compound	symmetry	case	method	remark	result
PbSnTe$_2$	R3m	calculated at 300 K	r2SCAN+rVV10	-	wavenumber below which vibrational modes carry 50% of the heat current 28 cm-1; wavenumber below which vibrational modes carry 90% of the heat current 69 cm-1
Sn$_2$In$_2$Te$_5$	P$\bar{3}$m1	-	vdW-DF2	-	formation energy per atom -0.30 eV/atom
Rb$_3$AuGe$_4$	Pmmn	calculated at 300 K	r2SCAN	-	phonon thermal conductivity (κ$_{ph}$) 0.54 W m⁻¹ K⁻¹; lattice thermal conductivity κ$_{pure}$ of isotopically pure material 0.54 W m⁻¹ K⁻¹; κ$_{ph}$ with boundary scattering for 100 nm grains 0.43 W m⁻¹ K⁻¹; phonon thermal diffusivity D$_{ph}$ 0.44 mm²/s; isochoric heat capacity Cv 1.21 MJ/(m³ K); heat-capacity-weighted anharmonic linewidth (% of frequency) 6.1
FePd$_2$	Immm	-	r2SCAN	-	average Bader volume per Fe atom 10.7 Å3; average Bader volume per Pd atom 16.0 Å3
SrY$_2$Si$_3$O$_{10}$	P$\bar{1}$	-	r2SCAN	-	average second-order on-site IFC of Sr atoms 118 N/m; average second-order on-site IFC of Y atoms 232 N/m; average second-order on-site IFC of Si atoms 741 N/m; average second-order on-site IFC of O atoms 301 N/m
Pd$_6$PtGa	P4/mmm	-	r2SCAN	-	lightness in the CIE L*a*b* color space 85; a* 2; b* coordinate in CIELAB colour space 5; C* value in CIELAB color space 5
NbMoS4	Pm	-	r2SCAN+rVV10	-	m*$_e$ (∥ layers) 0.72 mₑ; electron density-of-states effective mass 3.0 mₑ; N$_c$ at 300 K 1.3e+20 cm^-3; separation between the lowest conduction band and the next one of the same spin 1.68 eV; hole effective mass m$_h$* 1.1 mₑ; hole effective mass parallel to the layers 0.75 mₑ
CrRu5Si4	P4/mmm	-	r2SCAN+rVV10	not the ground state	V/N 12.5 Å³/atom
BiS	P$\bar{3}$m1	[1$\bar{1}$00]–[0001] shear strain: +2.4%	rev-vdW-DF2	-	energy relative to the unstrained structure 1.173 meV per atom; shear stress 0.583 GPa
V$_3$Te$_2$Se$_4$	P3m1	-	r2SCAN+rVV10	-	density of states at the Fermi energy including spin-orbit interaction 0.12 per eV per atom
BaMgTiSe$_4$	P4/nbm	-	SevenNet-0 (machine-learned potential)	-	wavenumber of the lowest-lying optical phonon at the Brillouin zone centre (negative if imaginary) 30.90 cm-1
Ti3InN	C2/m	-	r2SCAN	-	free-carrier plasma energy without interband screening 2.35 eV; lowest of the three principal unscreened plasma energies 2.06 eV; energy of the lowest plasmon mode 14.25 eV; solar absorptivity of the opaque material 45 %; VLT (10 nm film) 23 %; bandwidth of hyperbolic dispersion 0.00 eV
NaTl$_2$Br$_3$	Immm	-	r2SCAN+rVV10	-	average Bader volume per Na atom 10.1 Å3; average Bader volume per Tl atom 32.1 Å3; average Bader volume per Br atom 40.0 Å3
Gd$_2$Si$_4$CN$_6$	P2$_1$/c	-	r2SCAN	-	average electron effective mass 13.00 mₑ
Ag4PbMg13In2Te20	I-4	-	r2SCANh	-	net spin moment 0.00 μB per atom
Ag3MoBr6Cl2	C2/m	-	r2SCAN+U+rVV10	-	resistivity × MFP, worst axis 66.5 ×10⁻¹⁶ Ω m²; current spin polarization 41 %
CaPaNb$_2$O$_8$	I$\bar{4}$	-	r2SCAN shifted to the HSE06 gap	-	long-wavelength refractive index 2.15; clamped-ion dielectric permittivity ε(∞) 4.61; refractive index at 589 nm 2.36; static electronic birefringence 0.077; Δn(589 nm) 0.135; absorption threshold for vertical transitions at α = 1 μm⁻¹ 2.06 eV
ScIBr	P2$_1$/m	sheet, layer count 3	mBEEF	-	electron work function 3.38 eV
NaKBr$_2$	Fm$\bar{3}$m	-	r2SCAN	-	V/N 28.5 Å³/atom
CuIn2AsTe2	I-4m2	-	r2SCAN+SOC	The undoped crystal's own electrons and holes change the coefficient by 10 μV/K or more up to 10¹⁹ per cm³ at 300 K, up to 10¹⁹ at 600 K and up to 10²⁰ at 900 K, and the second set's often at heavier doping and lower temperature too. Those values, of which some even have their sign reversed, hang on the gap, and on giving electrons and holes the same relaxation time. r2SCAN usually makes a gap too narrow. HSE06 gives these bands a gap of 0.44 eV	Seebeck coefficient along a at zero doping and T = 600 K -71 uV/K; Seebeck coefficient along a at zero doping and T = 900 K -82 uV/K; intrinsic c-axis thermopower at 900 K -100 uV/K
Cu$_5$Cr$_2$O$_{10}$	P$\bar{1}$	-	r2SCAN	-	density ρ 4.73 g cm⁻³; decomposition energy ΔE$_d$ (compound minus competing phases) 45 meV per atom; atomisation energy per atom 4.44 eV/atom
CuRh$_2$Al	Fm$\bar{3}$m	-	r2SCAN+SOC	-	density of states N(E) averaged over approximately E$_F$ ± 0.2 eV 0.895 states/eV per atom
Rb$_3$PdH$_5$	P4/mbm	point defect $\mathrm{Cu_{i}}$	r2SCAN with HSE06 band edges	-	(+3/+2) thermodynamic transition level above the valence band edge 0.31 eV; (+3/+2) thermodynamic transition level below the conduction band edge 3.49 eV; (+2/+1) thermodynamic transition level above the valence band edge 0.51 eV; (+2/+1) thermodynamic transition level below the conduction band edge 3.30 eV; (+1/0) thermodynamic transition level above the valence band edge 2.79 eV; (+1/0) thermodynamic transition level below the conduction band edge 1.01 eV
BiCuMo2O8	P1	-	r2SCAN shifted to the HSE06 gap	-	long-wavelength refractive index 2.63; clamped-ion dielectric permittivity ε(∞) 6.93; refractive index at 589 nm 3.36; static electronic birefringence 0.531; Δn(589 nm) 1.210; absorption threshold for vertical transitions at α = 1 μm⁻¹ 2.05 eV